Simulation summary

Compound	Space group	Theory	Result	lab value
hexagonal NiSe	-	DFT-r2SCAN	energy above the convex hull 0.0 meV atom⁻¹; E_coh 3.94 eV/atom; D_calc 7.08 g/cm³	density 7.2 g/cm³ (hexagonal, 298 K); NiSe (phase not stated): cohesive energy 728 kJ/mol (heats of formation)
film of Immm LiC(101) on P6₃/mmc MoTe₂(0001)	-	r2SCAN+rVV10	interface separation energy 0.290 J/m2; shortest film–substrate distance 2.98 Å; interfacial dipole -0.00766 eV	-
Y₂Cu₂Sb	P4/mbm	DFT-r2SCAN	interband part of Im ε(ω) at a photon energy of 3 eV 14; interband part of Im ε(ω) at a photon energy of 5 eV 6.8	-
film of Pm3̄m LaPd₃(100) on Fm3̄m KBr(100)	-	r2SCAN+rVV10	shortest film–substrate distance 2.81 Å	-